DFT results

* Ga2SbP (space group I-42d): HSE06 hybrid DFT high-frequency dielectric constant 11.4, real part of the refractive index 3.38, birefringence 0.001, sub-gap reflectivity R 0.295, high-frequency polarizability α∞ 17.9 Å³ per formula unit
* SnAg2GeS4 (space group Pmn21, #31), Va_{Ge}, at the chemical potential limit most favorable to the defect: r2SCAN with HSE06 band edges formation energy (EF = Eg/2) 2.15 eV
* Pd3La4Si (space group Pmm2, #25): r2SCAN meta-GGA width of the energy range where the principal components of Re ε differ in sign 0.00 eV, mean imaginary part of the interband dielectric function from 800 to 2500 nm 32
* V3Fe2LiO8 (space group P4332, #212): r2SCAN+U largest atom-resolved magnetic moment 3.73 μ_B, magnetization 0.32 T, energy of the lowest non-ferromagnetic order relative to the ferromagnetic state -164 meV per magnetic atom